Bi2SeTe2, free-standing 2D crystal, bilayer, parallel stacking, Te over Se | PBE+D3 | ionization potential: 5.06 eV
NaBi2FeS5 (P2/m, monoclinic) | DFT-r2SCAN | volume: 24.7 Å³ per atom
Pr3Ga5O12 (Pmc21) | DFT-r2SCAN | density: 7.07 g/cm³ | energy above competing phases: 98 meV/atom [measured: Pr3Ga5O12 (garnet, Ia-3d): density = 6.4 g/cm³]
NaHgO (P4/nmm, tetragonal) | DFT-HSE06 | calculated least direct gap: 2.81 eV | density: 5.94 g/cm³ | energy above competing phases: 82 meV/atom
CaInAlS4 (I-4, tetragonal) | DFT-r2SCAN | shear modulus: 13.8 GPa | Young's modulus: 35.8 GPa
CuNbW2S6 (Amm2) | DFT-PBE | net moment: 0.00 μB per atom
La2ThS4 (I-42d) | DFT-r2SCAN | density: 6.49 g/cm³ | energy above competing phases: 94 meV/atom | cohesive energy: 5.97 eV/atom | states at Fermi level: 0.91 per eV per atom
Li4SiO4 (R3m, rhombohedral) | a learned potential, on a structure that the potential relaxed and DFT didn't | volume by a learned potential, on a structure that it relaxed and DFT didn't: 8.74 Å³ per atom | formation energy by a learned potential, on a structure that it relaxed and DFT didn't: -2.494 eV per atom | energy above rivals by a learned potential, on a structure that it relaxed and DFT didn't: 187 meV per atom [measured: Li4SiO4 (P21/m): formation enthalpy = -543.2 kcal/mol, or -2.617 eV/atom (single crystal, 298 K)]
La3Zn2Ag (P-3m1, trigonal) | DFT-PBE (remark: doubtful: it includes the strain energy of another functional's geometry) | energy of formation: -0.22 eV per atom
Rb2O (P21/c, monoclinic) | DFT-r2SCAN | net moment: 0.00 μB per atom
rock-salt NbC (Fm-3m) | DFT-PBEsol | density of states within about 0.4 eV of the Fermi level: 0.360 states/eV per atom | Drude plasma energy (mean over directions): 7.574 eV | resistivity times mean free path, ρλ (mean over directions): 7.095 10⁻¹⁶ Ω m²
Li5HgBi (R3m, rhombohedral), wavelength: 555, thickness: 10 | r2SCAN, for the best-conducting or the mean polarisation | photon energy at which transitions between bands give an ε2 of 1 for the best-conducting or the mean polarisation: 0.65 eV